DFT (PBEsol) run on Mn3CoPtNi5 (Pm) finished: mean distance from the Mn site to its 12 nearest neighbours = 2.533 Å